* tetragonal copper beryllium aluminum telluride CuBe2AlTe4 [I-42m]: derived from AMSET without the carriers' screening of phonons (r2SCAN's bands fitted to HSE06's, with spin-orbit coupling), and from the phonons' Boltzmann equation (r2SCAN+rVV10) n-type zT_max at 900 K with κ_lat extrapolated from 300 K 0.588
* cubic Cs4HgGa12Sb6P4 [I-43m], temperature: 900, bands: hse06, carriers: electrons, doping: 19: derived from AMSET without the carriers' screening of phonons (r2SCAN's bands fitted to HSE06's, with spin-orbit coupling), and from the phonons' Boltzmann equation (r2SCAN) n-type zT_max at 900 K with κ_lat extrapolated from 300 K 2.23